Computed values

1. TeSe2 in C2/m, -4.5% equibiaxial strain in (100): rev-vdW-DF2 strain energy 29.75 meV/atom, direction-averaged in-plane stress σ_ip (positive for tension) -3.598 GPa
2. PtHf3S3Se5 in P3m1, -1% equibiaxial strain in (0001): rVV10 strain energy 2.246 meV/atom, direction-averaged in-plane stress σ_ip (positive for tension) -1.527 GPa
3. InIr2B in Cmcm, +1% [010] uniaxial strain, lateral dimensions fixed: r2SCAN strain energy 1.472 meV/atom, uniaxial stress σ (positive in tension) 3.475 GPa
4. Sr2SnO2SeS in Cm, +0.5% biaxial strain in the (100) plane: r2SCAN strain energy 0.374 meV/atom, direction-averaged in-plane stress σ_ip (positive for tension) 0.574 GPa
5. rutile GeO2 in P42/mnm, +4.5% shear strain between [001] and [100]: PBEsol strain energy 8.396 meV/atom, shear stress 6.302 GPa
6. Nb3ScC2P2 in P3m1, uniaxial [1-100] strain of +0.5%: PET-OMAD-S (machine-learned potential) strain energy 0.249 meV/atom, uniaxial stress σ (positive in tension) 1.211 GPa
7. Sc2TeSe3 in P1, -4.5% biaxial strain in the (010) plane: r2SCAN+SOC strain energy 26.42 meV/atom, direction-averaged in-plane stress σ_ip (positive for tension) -3.884 GPa
8. SnZnCu2SeTe3 in Cm, +3% equibiaxial strain in (001): HSE06 strain energy 9.636 meV/atom, direction-averaged in-plane stress σ_ip (positive for tension) 1.811 GPa
9. ZnTe (zinc telluride) in P6422, uniaxial [0001] strain of +0.75%: PBEsol strain energy 0.298 meV/atom, uniaxial stress σ (positive in tension) 0.508 GPa
10. HfRhCoGa in F-43m, +1.2% shear strain between [110] and [001]: SevenNet-l3i5 (machine-learned potential) strain energy 0.259 meV/atom, shear stress 0.466 GPa
11. CdZn3Te4 in P-4m2, +0.8% biaxial strain in the (001) plane: Stillinger-Weber (force field) strain energy 0.886 meV/atom, direction-averaged in-plane stress σ_ip (positive for tension) 0.593 GPa
12. AlN (aluminum nitride) in R3m, uniaxial [0001] strain of +0.8%: PBEsol strain energy 0.769 meV/atom, uniaxial stress σ (positive in tension) 3.063 GPa
13. GeSi3 in P-4m2, +1.5% biaxial strain parallel to (001), zero out-of-plane strain: GFN1-xTB (tight binding) strain energy 5.480 meV/atom, direction-averaged in-plane stress σ_ip (positive for tension) 2.480 GPa
14. hexagonal boron nitride, +1.5% [1-100] uniaxial strain, lateral dimensions fixed: LDA strain energy 5.443 meV/atom, uniaxial stress σ (positive in tension) 13.11 GPa
15. HfCa3Sr3O8 in C2/m, +2% [001] uniaxial strain, lateral dimensions fixed: PBEsol strain energy 3.051 meV/atom, uniaxial stress σ (positive in tension) 3.344 GPa
16. Ir5Ru in Cmmm, +1% equibiaxial strain in (001): SevenNet-l3i5 (machine-learned potential) strain energy 3.160 meV/atom, direction-averaged in-plane stress σ_ip (positive for tension) 3.405 GPa
17. alpha-PbO2-type stannic oxide in Pbcn, uniaxial [001] strain of -2.4%: rigid-ion Morse (force field) strain energy 6.227 meV/atom, uniaxial stress σ (positive in tension) -6.963 GPa
18. Sn2PbSe3 in Immm, +1.5% equibiaxial strain in (001): r2SCAN strain energy 3.583 meV/atom, direction-averaged in-plane stress σ_ip (positive for tension) 1.315 GPa
19. GaZr5HfSb2 in Amm2, -3% equibiaxial strain in (001): PET-OMAD-S (machine-learned potential) strain energy 21.00 meV/atom, direction-averaged in-plane stress σ_ip (positive for tension) -5.476 GPa
20. Pb7SSe4Te2 in R-3m, +1.6% uniaxial strain along [11-20], other dimensions held: r2SCAN strain energy 1.953 meV/atom, uniaxial stress σ (positive in tension) 1.305 GPa
21. CaGeN in P4/nmm, uniaxial [001] strain of +3%: MACE-MPA-0 (machine-learned potential) strain energy 8.986 meV/atom, uniaxial stress σ (positive in tension) 5.695 GPa
22. Ba4PoTe3 in Pm-3m, +0.8% equibiaxial strain in (001): PET-MAD-S 1.6 (machine-learned potential) strain energy 1.334 meV/atom, direction-averaged in-plane stress σ_ip (positive for tension) 0.597 GPa
23. AgAlSe2 (silver aluminum diselenide) in P3m1, uniaxial [1-100] strain of +1.5%: PBEsol strain energy 1.093 meV/atom, uniaxial stress σ (positive in tension) 1.127 GPa
24. SrCaO2 in R-3m, -1.5% biaxial strain in the (11-20) plane: PET-OMat-S (machine-learned potential) strain energy 4.576 meV/atom, direction-averaged in-plane stress σ_ip (positive for tension) -3.105 GPa
25. zinc-blende magnesium selenide, +0.75% equibiaxial strain in (111): PBEsol strain energy 0.724 meV/atom, direction-averaged in-plane stress σ_ip (positive for tension) 0.614 GPa
26. KLaZrSnO6 in I-4, +2% biaxial strain in the (110) plane, other dimensions held: CHGNet 0.3.0 (machine-learned potential) strain energy 11.94 meV/atom, direction-averaged in-plane stress σ_ip (positive for tension) 6.523 GPa
27. thortveitite (scandium disilicate) in C2/m, +2.4% equibiaxial strain in (001): rigid-ion Morse (force field) strain energy 9.081 meV/atom, direction-averaged in-plane stress σ_ip (positive for tension) 5.013 GPa
28. BiMn2Na3O6 in C2, +2.25% equibiaxial strain in (001): MACE-MPA-0 (machine-learned potential) strain energy 9.051 meV/atom, direction-averaged in-plane stress σ_ip (positive for tension) 4.772 GPa
29. ZnHg3S2Te2 in Pmm2, +2.4% equibiaxial strain in (001): LDA strain energy 4.755 meV/atom, direction-averaged in-plane stress σ_ip (positive for tension) 1.144 GPa
30. chalcopyrite zinc silicon nitride, -1% equibiaxial strain in (001): PET-OMAD-S (machine-learned potential) strain energy 1.735 meV/atom, direction-averaged in-plane stress σ_ip (positive for tension) -2.745 GPa
31. CsRbHCl in R3m, -0.8% biaxial strain in the (0001) plane: PBEsol strain energy 0.261 meV/atom, direction-averaged in-plane stress σ_ip (positive for tension) -0.158 GPa
32. CdHgSeTe in P3m1, +2.4% [1-100] uniaxial strain, lateral dimensions fixed: PBEsol strain energy 3.188 meV/atom, uniaxial stress σ (positive in tension) 1.474 GPa